Simulation summary

Crystal  Symmetry  Functional  Unit-cell volume [Å³]  Number of formula units Z
Pb4S2SeTe  P4mm  MS-PBEl  241.0  1